Co3Ga2Al (P4/mmm) / r²SCAN / largest on-site spin moment (sphere-integrated): 0.72 μ_B
a-Hf0.1818Si0.1818N0.1818O0.4545, Cl_{i} center, mean over sites / HSE06 (remark: this method failed its lab check in oxides; a learned potential made the glass) / effective correlation energy U for charge state 0: -0.36 eV
Mg2TiRh4In (P4/mmm, tetragonal), Sn_{In} center, 1 in 4 / HSE06 / substitution energy: -0.53 eV
Rb3Y2InO6 (C2/m, monoclinic) / r²SCAN / m_e* (2° from c*): 0.49 m₀ / conduction-band effective mass normal to that direction: 0.39 m₀